DFT results

compound  symmetry  functional  result
TlN2F  Cm  r2SCAN+rVV10  valence-band density-of-states effective mass 6.1 m0; Nv at 300 K 3.8e+20 cm⁻³; energy separation between the two highest valence bands 2.26 eV
Be2(BO3)(OH)·H2O  Cc  r2SCAN+rVV10  valence-band density-of-states effective mass 8.8 m0; Nv at 300 K 6.6e+20 cm⁻³; energy separation between the two highest valence bands 0.00 eV
HgVBr2  P2/c  r2SCAN+U+rVV10  valence-band density-of-states effective mass 1.7 m0; Nv at 300 K 5.7e+19 cm⁻³; valence-band separation Ev1 − Ev2 within the VBM spin channel 0.10 eV
ScGaI4  C2/m  r2SCAN+rVV10  valence-band density-of-states effective mass 0.51 m0; Nv at 300 K 9.1e+18 cm⁻³; energy separation between the two highest valence bands 1.38 eV
NpSe2Br2  C2/m  r2SCAN+rVV10  valence-band density-of-states effective mass 7.3 m0; Nv at 300 K 4.9e+20 cm⁻³; valence-band separation Ev1 − Ev2 within the VBM spin channel 0.01 eV
MnBrCl  C2/m  r2SCAN+U+rVV10  valence-band density-of-states effective mass 4.3 m0; Nv at 300 K 2.2e+20 cm⁻³; valence-band separation Ev1 − Ev2 within the VBM spin channel 0.00 eV
GeTeSe  P1  r2SCAN+rVV10  valence-band density-of-states effective mass 1.5 m0; Nv at 300 K 4.8e+19 cm⁻³; energy separation between the two highest valence bands 0.44 eV